Ni$_2$Ge–ZnSe(110) interface / r2SCAN with HSE06 band edges (remark: this method failed a lab check: a barrier's change between two contacts on one III–V crystal; this method failed a lab check: a barrier's change between two nitrides or other such compounds on Si or Ge) / n-type Schottky barrier 0.69 eV / p-type Schottky barrier 1.60 eV
amorphous Hf64La36 oxide / r2SCAN+rVV10 (remark: a learned potential made the glass) / dens. 8.170 g/cm³ / elastic modulus 118.305 GPa / mean cationic coordination number ⟨CN⟩ 6.580 / average bond length 2.257 Å / ΔE$_f$ -3.766 eV atom⁻¹
calcium titanium silicate in C2/c / HSE06 hybrid DFT / clamped-ion dielectric permittivity ε(∞) 3.81 / refractive index 1.95 / birefringence 0.183 / electronic zero-frequency reflectivity R(0) 0.104 / electronic polarizability 10.6 Å³ per formula unit; vs experiment: refractive index = 2.034 (sphene (titanite), at 589 nm, greatest principal value); CaTiSiO5 (sphene (titanite), P21/c): size of the birefringence = 0.12 (single crystal, at 589 nm)
CdCu$_4$Sc in F$\bar{4}$3m, +1.2% biaxial strain parallel to (110) / HSE06 hybrid DFT / calculated band gap 0.00 eV